compound, space group, functional, remark, result
Dion–Jacobson BiCsNb2O7, -, DFT-r2SCAN, -, net magnetic moment 0.00 μB/formula unit
cubic elpasolite Br6Cs2LaLi, -, r2SCAN+rVV10, -, magnetic moment 0.00 μB/formula unit
monoclinic AsGaO4, P21/c, r2SCAN+rVV10, -, total spin moment per formula unit 0.00 μB
GaTiTaO6, P42nm, DFT-HSE06, -, net magnetic moment 0.00 μB/formula unit
lammerite (Cu3(AsO4)2), P21/c, DFT-r2SCAN, -, magnetic moment 0.00 μB/formula unit
triclinic Mo16O44Y, P1, r2SCAN+U, -, magnetic moment per formula unit 1.00 μB
monoclinic Bi3LaO4S2, Pm, DFT-PBEsol, -, net moment per formula unit 0.00 μB
rhombohedral AgErSe2, R-3m, r2SCAN+rVV10, 4f moments left out, magnetic moment 0.00 μB per formula unit
monoclinic AlF6Li3, C2, DFT-r2SCAN, -, net moment 0.00 μB/formula unit
triclinic CuO6Ta2, P-1, DFT-PBEsol, doubtful; other calculations of this phase find no net moment, total spin moment 1.00 μB per formula unit
Ti2PoO6, P-31m, r2SCAN+rVV10, -, net magnetisation 0.00 μB per formula unit
orthorhombic Fe3Ga2Ni3, Fmmm, PBEsol+SOC, another spin order may be lower, total spin moment 8.16 μB/formula unit
orthorhombic Cs2O3Th, Cmcm, r2SCAN+rVV10, -, total spin moment 0.00 μB/formula unit
hexagonal Cd2Dy, P6/mmm, DFT (LDA), other calculations of this phase find no net moment, magnetic moment per formula unit 4.72 μB
Fe2PtNi5, Pmmm, DFT-r2SCAN, another spin order may be lower, total spin moment 10.74 μB per formula unit
monoclinic AgCuLiO2, C2/m, DFT-r2SCAN, -, total spin moment 0.00 μB per formula unit